{"compound": "Zr4Ru3Ag2", "space_group": "I4/mmm", "method": "r²SCAN", "net magnetic moment per f.u. [Bohr magnetons]": 0.00}